Calculated properties

FeLaF$_6$ (Fm$\bar{3}$m) was studied in DFT-PBEsol, where its unit-cell volume (32 atoms) equals 614.6 Å³.
OsMoKO$_6$ (P312) was studied in PET-OMat-S (machine-learned potential), where its unit cell volume equals 144.9 Å³ and its number of formula units Z equals 1.
Ca2Ni (R-3m) was studied in DFT-PBE, where its unit cell volume (hexagonal axes) equals 269.2 Å³ and its number of formula units Z equals 3.
ordered InP$_{0.25}$As$_{0.25}$Sb$_{0.5}$ (Ama2) was studied in DFT (LDA), where its volume of the conventional unit cell (32 atoms) equals 951.0 Å³.
Within PET-OMAD-S (machine-learned potential), AuMg$_3$ (P6$_3$/mmc) is found to have a unit cell volume (8 atoms) of 158.8 Å³.
rock-salt TiC (Fm$\bar{3}$m) was studied in DFT-r2SCAN, where its cell volume (Z = 4) equals 81.04 Å³.
Within MACE-MPA-0 (machine-learned potential), tetragonal HfO$_2$ is found to have a unit-cell volume of 67.51 Å³ and a number of formula units Z of 2.
ThY$_4$N$_5$ (I4/m) was studied in DFT-r2SCAN, where its unit cell volume (Z = 2) equals 305.0 Å³.
Within SevenNet-l3i5 (machine-learned potential), CuSnCl3 (Pm) (remark: doubtful) is found to have a unit cell volume of 148.4 Å³ and a number of formula units Z of 1.
Within r2SCAN-L, NdB$_6$ (Pm$\bar{3}$m) is found to have a volume of the conventional unit cell of 70.35 Å³ and a number of formula units Z of 1.
Mn$_3$N (P6$_3$22) was studied in r2SCAN+rVV10, where its unit cell volume (Z = 2) equals 92.80 Å³ and its volume per atom equals 11.60 Å³.
AgMn$_2$Ta$_3$ (P4/mmm) was studied in DFT-PBEsol, where its unit-cell volume (Z = 1) equals 90.30 Å³.
Within r2SCAN+SOC, ZrZn3 (Pm-3m) is found to have a unit-cell volume (Z = 1) of 65.61 Å³.
Within optB88-vdW, InScYb$_2$O (P4/mmm) is found to have a unit cell volume of 99.65 Å³ and a number of atoms in the cell of 5.
RbCs$_4$F$_6$ (R$\bar{3}$c) was studied in DFT-r2SCAN, where its unit cell volume (hexagonal axes) equals 1666 Å³ and its number of formula units Z equals 6.
Al$_2$SrLi$_2$O$_2$N$_2$ (P4$_2$/m) was studied in r2SCAN+rVV10, where its volume of the unit cell (18 atoms) equals 198.7 Å³ and its volume per atom equals 11.04 Å³.
Na4LiCu5O6F2 (P21/m) was studied in DFT-r2SCAN, where its unit-cell volume (Z = 2) equals 428.0 Å³ and its volume per atom equals 11.89 Å³.
Within DFT-PBEsol, ordered CdS$_{0.75}$Se$_{0.25}$ (Pm) is found to have a unit cell volume (8 atoms) of 205.1 Å³.
Within vdW-DF-cx, Sc2InAl2N5 (C2/m) is found to have a unit cell volume of 208.8 Å³, a number of formula units Z of 2 and a volume per atom of 10.44 Å³.
NbCs$_2$SBr$_5$ (I4mm) was studied in r2SCAN+rVV10, where its cell volume V (Z = 2) equals 598.1 Å³ and its volume per atom equals 33.23 Å³.
CdAg$_3$ (Pm$\bar{3}$m) was studied in DFT-HSE06, where its unit-cell volume (4 atoms) equals 73.42 Å³ and its volume per atom equals 18.36 Å³.
La$_3$GeTe$_2$ (C2/m) was studied in r2SCAN+rVV10, where its unit cell volume equals 789.6 Å³ and its number of formula units Z equals 4.
WS2 (P-3m1) was studied in GFN1-xTB (tight binding), where its unit-cell volume equals 48.80 Å³, its number of atoms in the cell equals 3 and its volume per atom equals 16.27 Å³.
IrSbSe4 (C2/m) was studied in vdW-DF-cx, where its cell volume V (Z = 2) equals 276.2 Å³ and its volume per atom equals 23.02 Å³.